* Sc4Si3 (I-43d): r²SCAN energy above hull 63 meV/atom, cohesive energy 5.07 eV/atom, states at Fermi level 0.13 per eV per atom, unenhanced Sommerfeld coefficient 2.17 mJ/(mol K²), density 3.19 g/cm³